Calculated properties

We ran r2SCAN on Ir9RuCr2 (space group No. 123) and found that its formation energy from the elements is -0.17 eV atom⁻¹.
When SrGaSi (space group P-6m2) is calculated with r2SCAN, the V_zz(Sr) is 1.29 ×10²¹ V/m², the EFG asymmetry parameter η at the Sr site is 0.00, the Sr quadrupolar coupling magnitude is 9.48 MHz, the highest ν_NQR(Sr) is 1.58 MHz, the V_zz(Ga) is 0.67 ×10²¹ V/m² and the EFG asymmetry parameter η at the Ga site is 0.00.
In the lab, N2H6Cl2 (Pa-3) shows a formation enthalpy of -87.8 kcal/mol (solid, 298 K). We ran r²SCAN+rVV10 on N2H6Cl2 (space group No. 205) and found that its formation energy from the elements is -0.54 eV atom⁻¹.
We ran PBEsol on ScYLa2O6 (space group No. 14) ((001) plane strained biaxially by -0.8%) and found that its calculated minimum direct band gap is 4.284 eV.
When Al-Si-O-N glass (cation ratio Al:Si = 59:41, N/(N+O) = 0.39) is calculated with a learned potential, the volumetric mass density is 2.868 g/cc, the atomic number density ρ_0 is 85.276 atoms/nm³ and the average cation coordination number is 4.164.
When Ce2LaLiN4 (space group No. 63) is calculated with r2SCAN, the average electron effective mass is 1.50 m0.
When VNiAs (space group Pnma) (+3% uniaxial strain along [100]) is calculated with PBEsol, the mean density of states in a window of roughly ±0.4 eV centred on E_F is 0.819 states/eV per atom, the strain energy is 4.815 meV/atom and the σ (uniaxial, tension positive) is 4.313 GPa.
We ran PET-OMat-S (machine-learned potential) on Na6OTe2 (space group No. 164) and found that its frequency of the lowest Γ-point optical mode (negative values denote imaginary frequencies) is 36.84 cm^-1, its Tr(κ_L)/3 at 300 K is 0.844 W m⁻¹ K⁻¹, its phonon thermal conductivity κ_ph in the plane normal to c at 300 K is 0.766 W m⁻¹ K⁻¹, its c-axis component of the lattice thermal conductivity tensor at 300 K is 1.001 W m⁻¹ K⁻¹ and its isotropic average of the lattice thermal conductivity tensor at 300 K in the absence of isotopic disorder is 0.846 W m⁻¹ K⁻¹.